First-principles data

- cubic perovskite AgMgF3: DFT-PBE (remark: doubtful) static dielectric constant ε0 25.5
- CaNiGa2 [Cmcm]: DFT-r2SCAN mass per unit volume 5.51 g/cm³, energy above the convex hull of competing phases 5 meV atom⁻¹, cohesion energy 3.63 eV atom⁻¹, density of states at the Fermi level 0.45 per eV per atom
- KLaF4 [P4/mmm], temperature: 300: DFT-r2SCAN four-phonon contribution to the total scattering rate of heat-carrying phonons at 300 K (BTE, r2SCAN) 9 %
- Ta3C2N [P-3m1]: DFT-r2SCAN mass per unit volume 14.66 g/cm³, energy above the convex hull of competing phases 112 meV atom⁻¹, cohesion energy 8.11 eV atom⁻¹, density of states at the Fermi level 0.34 per eV per atom
- diamond (C) containing 10^18.5 B atoms/cm³ after growth at 1700 °C: r2SCAN log10 of the free hole concentration p in cm⁻³ 17.26, log10 of the solubility limit in cm⁻³ 20.28, dopant supersaturation -1.43 eV
- TiSi2C3 [P3m1], -1.5% biaxial strain in the (0001) plane: DFT-HSE06 theoretical band gap Eg 1.94 eV
- PbHf2N3 [P-3m1]: r2SCAN+rVV10 enthalpy of formation -1.38 eV atom⁻¹
- HfSSe [P3m1]: DFT-r2SCAN theoretical direct band gap 1.878 eV
- cubic Rb2SnBr6: r2SCAN+rVV10 mass per unit volume 4.30 g/cm³, energy above the convex hull of competing phases -103 meV atom⁻¹, cohesion energy 2.96 eV atom⁻¹
- AgBiTe2 [R-3m]: DFT-HSE06 theoretical direct gap Eg^dir 1.42 eV, mass per unit volume 8.06 g/cm³, energy above the convex hull of competing phases 21 meV atom⁻¹ [measured: AgBiTe2 (phase not stated): density 8.14 g/cm³ (X-ray density); AgBiTe2 (rocksalt (B1), Fm-3m): band gap 0.3 eV]
- L11 NiCu, +3% uniaxial strain along [0001]: DFT-PBEsol avg. Fermi velocity vF 3.580 10⁵ m/s, largest local magnetic moment (spin contribution) 0.145 μB, energy relative to the unstrained structure 8.350 meV atom⁻¹, applied uniaxial stress (σ > 0 for tension) 8.381 GPa
- BaCdBO3 [R-3m]: HSE06+D3 theoretical direct gap Eg^dir 3.60 eV, mass per unit volume 4.87 g/cm³, energy above the convex hull of competing phases 99 meV atom⁻¹